Calculated properties

GaN channel with a Si0.8Hf0.2O1.71N0.19 dielectric by r2SCAN with hybrid band edges (remark: a learned potential made the glass) -> hole barrier 1.135 eV
Rb2SrO2 (No. 164) by HSE06 -> calculated smallest direct gap 0.962 eV
Ca5IBr4F5 (P4/n) by r2SCAN+rVV10 -> volume 21 Å³/atom
Cs3Sc8Hf4O8N8 (R32) by r2SCAN+rVV10 -> density 6.60 g/cm³, energy above competing phases 43 meV/atom, cohesive energy 6.67 eV/atom, states at Fermi level 0.12 per eV per atom